{"formula": "F3Na3O3Te", "sg": "R3, rhombohedral", "xc": "r2SCAN", "m*_DOS (electrons) [m_0]": 0.71, "electron effective density of states (Nc) at room temperature [cm⁻³]": 1.5e+19, "energy separation between the two lowest conduction bands [eV]": 3.91, "effective mass of a hole (m*h) [m_0]": 13, "density-of-states mass md* for holes [m_0]": 26, "Nv at room temperature [cm⁻³]": 3.4e+21}
{"formula": "As2SeTe2", "sg": "R-3m, rhombohedral", "xc": "r2SCAN+rVV10", "m*_DOS (electrons) [m_0]": 0.19, "electron effective density of states (Nc) at room temperature [cm⁻³]": 2e+18, "energy separation between the two lowest conduction bands [eV]": 0.24, "effective mass of a hole (m*h) [m_0]": 0.32, "density-of-states mass md* for holes [m_0]": 1.3, "Nv at room temperature [cm⁻³]": 3.9e+19}
{"formula": "AlITe", "sg": "C2/m, monoclinic", "xc": "r2SCAN+rVV10", "m*_DOS (electrons) [m_0]": 1.4, "electron effective density of states (Nc) at room temperature [cm⁻³]": 4.1e+19, "energy separation between the two lowest conduction bands [eV]": 1.01, "effective mass of a hole (m*h) [m_0]": 0.86, "density-of-states mass md* for holes [m_0]": 1.2, "Nv at room temperature [cm⁻³]": 3.2e+19}
{"formula": "CsPd(SO4)2", "sg": "P-1", "xc": "r2SCAN", "m*_DOS (electrons) [m_0]": 5.2, "electron effective density of states (Nc) at room temperature [cm⁻³]": 3e+20, "energy of the next same-spin conduction band above the lowest conduction band [eV]": 2.23, "exchange splitting between the conduction band minima of the two spin channels [eV]": 2.19, "effective mass of a hole (m*h) [m_0]": 7.1, "density-of-states mass md* for holes [m_0]": 9.3}